DFT results

- Bi4Cu3V2O14 (space group P-1): r²SCAN single-crystal elastic constant C44 43.6 GPa, single-crystal elastic constant C55 32.4 GPa, single-crystal elastic constant C66 22.0 GPa, single-crystal elastic constant C14 -0.9 GPa, single-crystal elastic constant C15 14.1 GPa, single-crystal elastic constant C16 5.9 GPa
- S2 Se2 Sr1 Y2 (space group P2), superlattice with a 2 + 2 repeat: MS2 harmonic average of the effective mass of holes over crystal directions 0.727 m_0
- C14H15NO (space group P-1): r2SCAN+rVV10 formation energy per atom -0.06 eV/atom
- α-strontium uranate, p-type transport: r2SCAN + SOC 300 K Seebeck coefficient when doped to 1e+18 carriers per cubic centimeter 745 uV/K, 300 K Seebeck coefficient when doped to 1e+19 carriers per cubic centimeter 547 uV/K, 300 K Seebeck coefficient when doped to 1e+20 carriers per cubic centimeter 350 uV/K, 300 K Seebeck coefficient when doped to 1e+21 carriers per cubic centimeter 161 uV/K
- Al1 Au3 Pd1 (space group C2/m): r²SCAN ε_1 at 633 nm -11, imaginary part of the relative permittivity at 633 nm 12
- Cu1 Na1 Sn2 (space group Cmcm): r²SCAN incompressibility 38 GPa
- F6 Hg3 Se2 U1 (space group C2/m): HSE06 calculated band gap 0.71 eV
- Hf2ZrN (space group Cmmm): r²SCAN maximum phonon frequency 616 cm⁻¹, DOS-weighted average phonon frequency ω_av 234 cm⁻¹, Debye temperature θ_D from the average phonon frequency 449 K, maximum phonon gap width Δω_max 160 cm⁻¹, zero-point energy correction 43.6 meV/atom, constant-volume specific heat (Cv, 298 K) 0.189 J g⁻¹ K⁻¹
- Al5 Co2 Ni1 (space group I4mm), -2.4% [100] uniaxial strain: r²SCAN D(E) averaged from about 0.2 eV below to about 0.2 eV above E_F 0.539 states/eV per atom, E(ε) − E(0) 1.865 meV/atom, σ (uniaxial, tension positive) -1.941 GPa
- Mg2IrPtCu4 (space group I4/mmm): HSE06 (remark: without LO-TO splitting) maximum zone-center phonon frequency (no LO-TO splitting) 318 cm⁻¹
- Ce1 F5 Li1 (space group I4_1/a): r²SCAN single-crystal elastic constant C16 -1.0 GPa
- Ag2 Al2 Bi2 Cl8 S3 (space group P-62c): r2SCAN+rVV10 effective density of states for holes at T = 300 K 8.2e+19 cm⁻³, splitting of the top two valence bands 0.00 eV
- C15H19IN2O2S (space group P-1): r2SCAN+rVV10 principal component of the electric field gradient at the sulfur site 7.32 ×10²¹ V/m², EFG asymmetry parameter η at the S site 0.10, magnitude of the S quadrupole coupling constant 12.3 MHz, S NQR frequency ν_NQR (highest line) 6.15 MHz, principal component of the electric field gradient at the iodine site 7.59 ×10²¹ V/m², EFG asymmetry parameter η at the I site 0.69
- Ag2 Cr2 Pd1 S6 (space group C2/m), 300 K: r²SCAN lattice thermal conductivity along the a axis 6.1 W/m-K, lattice contribution to the b-axis thermal conductivity 5.6 W/m-K, lattice thermal conductivity along the c axis 4.5 W/m-K
- Ba1 La2 S5 Zn1 (space group I4/mcm), nitrogen substituting for sulfur (N_S), 16l site at (0.15, 0.65, 0.36): DD-RSH-CAM charge-state transition level (3+/2+) referenced to the VBM 0.05 eV, charge-state transition level (3+/2+) under the CBM 2.58 eV, charge-state transition level (2+/+) referenced to the VBM 0.90 eV, charge-state transition level (2+/+) under the CBM 1.72 eV, charge-state transition level (+/-) referenced to the VBM 1.13 eV, charge-state transition level (+/-) under the CBM 1.50 eV
- ScNiCu4 (space group F-43m): r²SCAN Sc 3d orbital occupancy per atom 2.0, mean energy of the filled scandium 3d states measured from the Fermi level -2.35 eV, Ni 3d orbital occupancy per atom 9.0, mean energy of the filled nickel 3d states measured from the Fermi level -1.13 eV, Cu 3d orbital occupancy per atom 9.7, mean energy of the filled copper 3d states measured from the Fermi level -3.35 eV
- B21 H18 K1 (space group C2), vacant hydrogen site (Va_H), Wyckoff position 4c at (0.24, 0.78, 0.23), chemical potentials set by the host's decomposition phases: r2SCAN with HSE06 band edges formation energy E_f of the defect with charge +1 for a Fermi level at the top of the valence band -1.31 eV, formation energy E_f of the defect with charge 0 for a Fermi level at the top of the valence band 1.61 eV, formation energy E_f of the defect with charge -1 for a Fermi level at the top of the valence band 5.67 eV
- SrCu2(BO3)2 (space group I-42m), (101) surface, ending in CuO2 over O, from the bulk band edges: HSE06 surface electron affinity 2.48 eV
- Cu2 O2 Tl1 (space group Imma): r2SCAN shifted to the HSE06 gap index of refraction along a at a wavelength of 589 nm 3.24, index of refraction along b at a wavelength of 589 nm 3.19, refractive index along the c axis at 589 nm 2.70
- K2YbCl4 (space group I4/mmm): r²SCAN formation energy per atom -2.37 eV/atom
- F6 Li2 Rb3 (space group Fmmm): r²SCAN DOS(E_F) 0.37 per eV per atom
- Cr1 Mo2 S2 Se4 (space group Pc): r2SCAN+rVV10 slope of ln(magnetic moment) vs. ln(volume) 0.49, bulk modulus 37.9 GPa
- Dy1 Na1 O8 Pd6 (space group Pm-3): r²SCAN absorption cross section per particle volume (C_abs/V) for a small sphere immersed in water, 400 to 700 nm 17 μm²/μm³, absorption cross section per particle volume (C_abs/V) for a small sphere immersed in water, 700 to 1350 nm 4.9 μm²/μm³
- Mn2 Ni9 Sb1 (space group P4/mmm): PBEsol mean atomic volume 11.4 Å3/atom
- Ca3AlAs3 (space group Pnma): r2SCAN+rVV10 net magnetic moment μ 0.00 Bohr magnetons per atom
- Au1 O2 Sc1 (space group P6_3/mmc): r²SCAN first-order pressure coefficient of the electronic gap -8.2 meV/GPa, calculated volumetric deformation potential of the energy gap 1.17 eV, calculated direct band gap deformation potential ∂E_g,dir/∂ln V 2.65 eV, bulk modulus 142 GPa
- Ag2 Sn2 Y1 (space group I4/mmm): r²SCAN single-crystal elastic constant C11 95.8 GPa, single-crystal elastic constant C12 65.4 GPa, single-crystal elastic constant C13 61.1 GPa, single-crystal elastic constant C33 118 GPa, single-crystal elastic constant C44 28.5 GPa, single-crystal elastic constant C66 26.4 GPa
- Hg2 Mo1 O6 Se1 (space group Pbcm): r²SCAN mean atomic volume 15.8 Å3/atom
- ZrSnTe (space group P4/nmm): r²SCAN Zr-projected mean phonon frequency 151 cm⁻¹, Sn-projected mean phonon frequency 134 cm⁻¹, Te-projected mean phonon frequency 116 cm⁻¹
- Fe7 Ti1 (space group Im-3m): r²SCAN net magnetic moment μ 1.93 Bohr magnetons per atom
- uranium oxytetrafluoride (UOF4) (space group R3m): r²SCAN electron effective mass for density of states calculations 45 m_0, effective density of states for electrons at T = 300 K 7.7e+21 cm⁻³, energy offset of the second conduction band from the first 0.00 eV, effective hole mass 32 m_0, density-of-states mass m_d* for holes 28 m_0, effective density of states for holes at T = 300 K 3.8e+21 cm⁻³
- Cd1 Ir2 S4 (space group Fd-3m), hydrogen in an interstitial position (H_i): r2SCAN, against HSE06's band edges donor ionization energy ΔE_D from the conduction band edge 0.96 eV, defect acceptor level above the valence band edge 1.31 eV, deepest defect level measured from the nearest band edge 0.96 eV